Calculated properties

cubic zinc telluride; DFT (PBEsol); cell volume: 223.2 Å³; number of formula units Z: 4
HfTaNb5N7 in Cm, no. 8; DFT (PBE); cell volume: 309.9 Å³; number of atoms in the cell: 28; volume per atom: 11.07 Å³
HBr3 in P-1, no. 2; r2SCAN+rVV10; cell volume: 212.1 Å³; number of atoms in the cell: 8; volume per atom: 26.51 Å³
In3SnO6 in P-1, no. 2; r2SCAN+rVV10; cell volume (40 atoms): 532.4 Å³; volume per atom: 13.31 Å³
Mg2CdZn2Se5 in Cmc2_1, no. 36; r2SCAN+rVV10; cell volume: 998.4 Å³; number of atoms in the cell: 40; volume per atom: 24.96 Å³
CuPtAl6 in P4/mmm; EAM (force field); cell volume (Z = 1): 121.9 Å³
BaSr2Nb3O9 in P4/mmm, no. 123; DFT (PBEsol); cell volume (15 atoms): 197.8 Å³
Ca4Y3ScSe8 in R-3m, no. 166; r2SCAN meta-GGA; cell volume (hexagonal axes, 48 atoms): 1167 Å³; volume per atom: 24.31 Å³
Ge4STe3 in R3m, no. 160; OFR2; cell volume (hexagonal axes): 611.6 Å³; number of formula units Z: 3
LaSeBr in P2_1/c, no. 14; r2SCAN+rVV10; cell volume: 384.1 Å³; number of atoms in the cell: 12; volume per atom: 32.01 Å³
BaMgAuGa2 in Imm2, no. 44; PET-MAD-S 1.6 (machine-learned potential); cell volume: 236.4 Å³; number of formula units Z: 2; volume per atom: 23.64 Å³
Sn3Si3C8 in R3m, no. 160; r2SCAN meta-GGA; cell volume (hexagonal axes): 513.3 Å³; number of formula units Z: 3